Computed values

* CaHfSiGeO7 (P1): MACE-MPA-0+D3(BJ) (machine-learned potential) unit cell volume 142.8 Å³, number of atoms in the cell 11, volume per atom 12.98 Å³
* H2IBrO2 (P-1, triclinic): r2SCAN+D4 unit cell volume (Z = 2) 227.3 Å³, volume per atom 18.94 Å³